Computed values

formula	symmetry	theory	result
Sr3Pt4Sn4	I-43m	r2SCAN meta-GGA	unit cell volume (22 atoms) 574.0 Å³; volume per atom 26.09 Å³
trigonal ZrAsBr	P3m1, no. 156	PET-OMAD-S+D3(BJ) (machine-learned potential)	cell volume 70.98 Å³; number of atoms in the cell 3